Simulation summary

O1-NiO2 in P-3m1
functional: r2SCAN+U+rVV10
stiffness matrix element C11: 402 GPa
stiffness matrix element C12: 93.1 GPa
stiffness matrix element C13: 23.3 GPa
stiffness matrix element C33: 45.2 GPa
stiffness matrix element C44: 13.2 GPa
stiffness matrix element C14: -8.4 GPa

CaFeRuB2 in I-4m2
functional: r2SCAN meta-GGA
stiffness matrix element C11: 236 GPa
stiffness matrix element C12: 53.1 GPa
stiffness matrix element C13: 28.7 GPa
stiffness matrix element C33: 135 GPa
stiffness matrix element C44: 30.8 GPa
stiffness matrix element C66: 114 GPa

Ba2V(BO3)2 in #12
functional: r2SCAN+U
stiffness matrix element C46: 13.9 GPa

SiP in #164
functional: r2SCAN+rVV10
stiffness matrix element C11: 182 GPa
stiffness matrix element C12: 34.5 GPa
stiffness matrix element C13: 11.9 GPa
stiffness matrix element C33: 26.0 GPa
stiffness matrix element C44: 7.4 GPa
stiffness matrix element C14: -4.5 GPa

AlTiW2O8 in P-1
functional: r2SCAN+U
stiffness matrix element C24: -4.4 GPa
stiffness matrix element C25: -30.1 GPa
stiffness matrix element C26: -6.8 GPa
stiffness matrix element C34: -5.5 GPa
stiffness matrix element C35: -26.7 GPa
stiffness matrix element C36: -0.8 GPa

Tl5I2Br3 in #12
functional: r2SCAN+rVV10
stiffness matrix element C46: -3.2 GPa

MnCoGe in Pnma
functional: r2SCAN meta-GGA
stiffness matrix element C11: 182 GPa
stiffness matrix element C12: 92.2 GPa
stiffness matrix element C13: 114 GPa
stiffness matrix element C22: 242 GPa
stiffness matrix element C23: 157 GPa
stiffness matrix element C33: 273 GPa

Y3Al5 in Cmcm
functional: r2SCAN meta-GGA
stiffness matrix element C44: 23.1 GPa
stiffness matrix element C55: 40.9 GPa
stiffness matrix element C66: 19.2 GPa

YCoAl in #62
functional: r2SCAN meta-GGA
stiffness matrix element C44: 73.8 GPa
stiffness matrix element C55: 43.9 GPa
stiffness matrix element C66: 44.9 GPa

cubic CsClO4
functional: r2SCAN meta-GGA
stiffness matrix element C11: 29.4 GPa
stiffness matrix element C12: 5.4 GPa
stiffness matrix element C44: 4.8 GPa

Ca3Ag2InAl6 in #166
functional: r2SCAN meta-GGA
stiffness matrix element C11: 116 GPa
stiffness matrix element C12: 36.1 GPa
stiffness matrix element C13: 40.2 GPa
stiffness matrix element C33: 130 GPa
stiffness matrix element C44: 41.4 GPa
stiffness matrix element C14: -4.6 GPa

MgMn2WO6 in #14
functional: r2SCAN+U
stiffness matrix element C44: 80.7 GPa
stiffness matrix element C55: 82.2 GPa
stiffness matrix element C66: 74.3 GPa
stiffness matrix element C15: 0.9 GPa
stiffness matrix element C25: 2.7 GPa
stiffness matrix element C35: -4.3 GPa

C8H12MgN2O8 in #14
functional: r2SCAN+rVV10
stiffness matrix element C46: 4.1 GPa

C11H11CuNO7 in #2
functional: r2SCAN+rVV10
stiffness matrix element C44: 9.7 GPa
stiffness matrix element C55: 8.9 GPa
stiffness matrix element C66: 18.3 GPa
stiffness matrix element C14: 1.5 GPa
stiffness matrix element C15: -2.2 GPa
stiffness matrix element C16: -11.8 GPa

SrRhGa3 in #107
functional: r2SCAN meta-GGA
stiffness matrix element C11: 112 GPa
stiffness matrix element C12: 33.8 GPa
stiffness matrix element C13: 64.1 GPa
stiffness matrix element C33: 124 GPa
stiffness matrix element C44: 33.9 GPa
stiffness matrix element C66: 20.9 GPa

BaPt2Sn2 in #11
functional: r2SCAN meta-GGA
stiffness matrix element C46: -8.7 GPa

Ta6S in #2
functional: r2SCAN meta-GGA
stiffness matrix element C11: 287 GPa
stiffness matrix element C12: 166 GPa
stiffness matrix element C13: 137 GPa
stiffness matrix element C22: 335 GPa
stiffness matrix element C23: 153 GPa
stiffness matrix element C33: 343 GPa

InTe2 in #12
functional: r2SCAN+rVV10
stiffness matrix element C44: 7.8 GPa
stiffness matrix element C55: 11.6 GPa
stiffness matrix element C66: 9.7 GPa
stiffness matrix element C25: -5.6 GPa

Gd6WO12 in #148
functional: r2SCAN meta-GGA
stiffness matrix element C15: 3.7 GPa

MgNiAs in P4/nmm
functional: r2SCAN meta-GGA
stiffness matrix element C11: 167 GPa
stiffness matrix element C12: 51.1 GPa
stiffness matrix element C13: 71.2 GPa
stiffness matrix element C33: 179 GPa
stiffness matrix element C44: 50.3 GPa
stiffness matrix element C66: 36.4 GPa

Sr2LaNbO6 in #12
functional: r2SCAN meta-GGA
stiffness matrix element C44: 68.7 GPa
stiffness matrix element C55: 63.1 GPa
stiffness matrix element C66: 18.4 GPa
stiffness matrix element C15: 5.2 GPa
stiffness matrix element C25: -10.2 GPa
stiffness matrix element C35: -22.1 GPa

YCuAg in #12
functional: r2SCAN meta-GGA
stiffness matrix element C11: 130 GPa
stiffness matrix element C12: 69.6 GPa
stiffness matrix element C13: 58.6 GPa
stiffness matrix element C22: 113 GPa
stiffness matrix element C23: 85.5 GPa
stiffness matrix element C33: 115 GPa

TlMo2O2Cl7 in #2
functional: r2SCAN+U+rVV10
stiffness matrix element C44: 13.0 GPa
stiffness matrix element C55: 11.2 GPa
stiffness matrix element C66: 5.9 GPa
stiffness matrix element C14: -3.1 GPa
stiffness matrix element C15: 0.7 GPa
stiffness matrix element C16: 0.6 GPa

Pd3B in #182
functional: r2SCAN meta-GGA
stiffness matrix element C11: 247 GPa
stiffness matrix element C12: 161 GPa
stiffness matrix element C13: 152 GPa
stiffness matrix element C33: 238 GPa
stiffness matrix element C44: 57.7 GPa

VNi3Ir in Cm
functional: r2SCAN meta-GGA
stiffness matrix element C46: -2.4 GPa

B2 YMg in #221
functional: r2SCAN meta-GGA
stiffness matrix element C11: 59.1 GPa
stiffness matrix element C12: 36.8 GPa
stiffness matrix element C44: 44.0 GPa
observed: C11 = 53.3 GPa, C12 = 36.4 GPa, C44 = 39 GPa

MgIn4 in #123
functional: r2SCAN meta-GGA
stiffness matrix element C11: 59.0 GPa
stiffness matrix element C12: 35.9 GPa
stiffness matrix element C13: 39.5 GPa
stiffness matrix element C33: 51.6 GPa
stiffness matrix element C44: 7.3 GPa
stiffness matrix element C66: 12.0 GPa

Au3P11 in #8
functional: r2SCAN meta-GGA
stiffness matrix element C44: 50.2 GPa
stiffness matrix element C55: 39.3 GPa
stiffness matrix element C66: 34.9 GPa
stiffness matrix element C15: 13.4 GPa
stiffness matrix element C25: -0.1 GPa
stiffness matrix element C35: -0.2 GPa

La3Cu2Si3 in Cmcm
functional: r2SCAN meta-GGA
stiffness matrix element C11: 118 GPa
stiffness matrix element C12: 59.3 GPa
stiffness matrix element C13: 49.0 GPa
stiffness matrix element C22: 126 GPa
stiffness matrix element C23: 41.7 GPa
stiffness matrix element C33: 125 GPa

Ta2Fe3Ge in #194
functional: r2SCAN meta-GGA
stiffness matrix element C11: 379 GPa
stiffness matrix element C12: 133 GPa
stiffness matrix element C13: 99.1 GPa
stiffness matrix element C33: 317 GPa
stiffness matrix element C44: 82.4 GPa

CH2N4 in P1
functional: r2SCAN+rVV10
stiffness matrix element C45: 12.6 GPa
stiffness matrix element C46: -2.6 GPa
stiffness matrix element C56: -3.8 GPa

CrVF5 in #15
functional: r2SCAN+U
stiffness matrix element C46: 7.9 GPa